Formula  Symmetry  Method  Reflectivity at 450 nm [%]  Reflectivity at 550 nm [%]  Reflectivity at 633 nm [%]  Reflectivity at 650 nm [%]
BaAg5Cd  I-4m2  r2SCAN  59  74  77  77
Rh4Ca2GeP3  P-4m2  r2SCAN  42  52  57  57
NbTi2N  R-3m  r2SCAN  51  52  52  53
hexagonal Laves phase Ir2Mg  -  r2SCAN  65  65  60  61
PdCaSr2  Cmcm  r2SCAN  40  62  66  67
RhSc2Si2  P4/mbm  r2SCAN  50  47  44  44
Ho2MgGe2  P4/mbm  r2SCAN  48  49  47  46
AlCu3Y2  Fmmm  r2SCAN  40  70  77  77
Ga2AgPdSr  I-4m2  r2SCAN  59  67  67  67
ScRuSb  P-62m  r2SCAN  49  49  46  45
Bi3Te  Pmmn  r2SCAN+rVV10  92  92  92  92
Ga3IrY4  Pmm2  r2SCAN  42  53  53  53
Sn4Ni2Y3  C2/m  r2SCAN  48  47  44  44
Ag6CaSr5  Immm  r2SCAN  52  46  38  37
Sn2Pd9Sb  P4/mmm  r2SCAN  63  66  68  67
Sr2AgAu4Ge3  P-4m2  r2SCAN  57  58  56  55
CdNaFr2F6  Fm-3m  r2SCAN  1  25  29  30
Y4P3Se  I4/mmm  r2SCAN  32  30  28  28
CrCuGa2  P4/mmm  r2SCAN  58  58  54  53
Nb8C2N  C2/m  r2SCAN  54  54  55  55
Th2GeSe  R-3m  r2SCAN+rVV10  34  32  32  31
Cu3Pd4Fe  P4/mmm  r2SCAN  61  68  71  71
Al3Rh2La  P6/mmm  r2SCAN  46  44  47  48
ZnCo3YB  P6/mmm  r2SCAN  47  53  56  56